Calculated properties

1. RuCu₈ [I4/mmm]: GFN1-xTB (tight binding) volume 14.0 A^3/atom
2. H [Pa3̄]: SCAN+rVV10 (remark: doubtful: the pseudopotential, basis or grid may have caused an error) volume 9.9 A^3/atom